Simulation summary

Q: What does DFT-r2SCAN give for Al4 Au3 Ca2 Ni1 (space group P-4m2, No. 115)?
A: The absorption of a small sphere in water (400 to 700 nm) is 23 μm²/μm³ and the absorption of a small sphere in water (700 to 1350 nm) is 4.6 μm²/μm³.

Q: What does DFT-r2SCAN give for B2 Ga1 Nb2 Ru5 (space group P4/mbm, No. 127)?
A: The absorption of a small sphere in water (400 to 700 nm) is 7.9 μm²/μm³ and the absorption of a small sphere in water (700 to 1350 nm) is 3.4 μm²/μm³.

Task: estimate the DFT-r2SCAN result for Ag1 Hf3 (space group Pm-3n, No. 223).
Answer: absorption of a small sphere in water (400 to 700 nm) 16 μm²/μm³ and absorption of a small sphere in water (700 to 1350 nm) 3.6 μm²/μm³

Task: estimate the DFT-r2SCAN result for Nd1 Pd2 Si2 (space group I4/mmm, No. 139).
Answer: absorption of a small sphere in water (400 to 700 nm) 27 μm²/μm³ and absorption of a small sphere in water (700 to 1350 nm) 6.1 μm²/μm³

Q: What does DFT-r2SCAN give for Co1 Ni1 Rh1 (space group Imm2, No. 44)?
A: The absorption of a small sphere in water (400 to 700 nm) is 11 μm²/μm³ and the absorption of a small sphere in water (700 to 1350 nm) is 2.9 μm²/μm³.

Q: What does DFT-r2SCAN give for Zr2Rh2Ge (space group C2/c)?
A: The absorption of a small sphere in water (400 to 700 nm) is 13 μm²/μm³ and the absorption of a small sphere in water (700 to 1350 nm) is 4.3 μm²/μm³.

Task: estimate the DFT-r2SCAN result for HfTaFe4 (space group F-43m).
Answer: absorption of a small sphere in water (400 to 700 nm) 11 μm²/μm³ and absorption of a small sphere in water (700 to 1350 nm) 3.3 μm²/μm³

Task: estimate the DFT-r2SCAN result for Ru3 Sc2 Zr1 (space group P-3m1, No. 164).
Answer: absorption of a small sphere in water (400 to 700 nm) 12 μm²/μm³ and absorption of a small sphere in water (700 to 1350 nm) 8.8 μm²/μm³

Task: estimate the DFT-r2SCAN result for Au1 Mn1 Zn2 (space group Fm-3m, No. 225).
Answer: absorption of a small sphere in water (400 to 700 nm) 22 μm²/μm³ and absorption of a small sphere in water (700 to 1350 nm) 6.1 μm²/μm³

Task: estimate the r²SCAN+rVV10 result for As1 Hg1 K1 (space group P6<sub>3</sub>/mmc, No. 194).
Answer: absorption of a small sphere in water (400 to 700 nm) 8.0 μm²/μm³ and absorption of a small sphere in water (700 to 1350 nm) 3.8 μm²/μm³

Task: estimate the DFT-r2SCAN result for Ba2Mg6ZnGa (space group R-3m).
Answer: absorption of a small sphere in water (400 to 700 nm) 17 μm²/μm³ and absorption of a small sphere in water (700 to 1350 nm) 3.8 μm²/μm³

Q: What does DFT-r2SCAN give for Pd14 Sn1 Ti1 (space group P4/mmm, No. 123)?
A: The absorption of a small sphere in water (400 to 700 nm) is 14 μm²/μm³ and the absorption of a small sphere in water (700 to 1350 nm) is 3.3 μm²/μm³.

Q: What does DFT-r2SCAN give for Au3 La2 Sn1 Zn4 (space group P-4m2, No. 115)?
A: The absorption of a small sphere in water (400 to 700 nm) is 20 μm²/μm³ and the absorption of a small sphere in water (700 to 1350 nm) is 5.3 μm²/μm³.

Q: What does DFT-r2SCAN give for Nb4 Ru1 (space group C2/m, No. 12)?
A: The absorption of a small sphere in water (400 to 700 nm) is 12 μm²/μm³ and the absorption of a small sphere in water (700 to 1350 nm) is 2.8 μm²/μm³.

Q: What does DFT-r2SCAN give for Au6 Mg2 Rh1 (space group C2/m, No. 12)?
A: The absorption of a small sphere in water (400 to 700 nm) is 20 μm²/μm³ and the absorption of a small sphere in water (700 to 1350 nm) is 4.9 μm²/μm³.

Task: estimate the DFT-r2SCAN result for Ga4 Rh5 Zr1 (space group P4/mmm, No. 123).
Answer: absorption of a small sphere in water (400 to 700 nm) 15 μm²/μm³ and absorption of a small sphere in water (700 to 1350 nm) 5.3 μm²/μm³